First-principles data

When Na4Fe(P3O9)2·2H2O (P-1, No. 2) is calculated with Boltzmann equation in r²SCAN+U, the κC/(κP + κC) at room temperature (r2SCAN+U phonon BTE) is 39.60 % and the mean fractional phonon linewidth ⟨Γ/ω⟩ at room temperature from r²SCAN+U is 6.0 %.
We ran Boltzmann equation in r²SCAN+U on GaMoO3 (C2/c) and found that its κC/(κP + κC) at room temperature (r2SCAN+U phonon BTE) is 2.61 % and its mean relative phonon linewidth at room temperature (BTE, r2SCAN+U) is 1.07 %.
We ran Boltzmann equation in r²SCAN+U on Mn2FeTaO6 (manganese iron tantalum oxide) (R3, No. 146) and found that its κC/(κP + κC) at room temperature (r2SCAN+U phonon BTE) is 7.50 % and its mean fractional phonon linewidth ⟨Γ/ω⟩ at room temperature from r²SCAN+U is 2.8 %.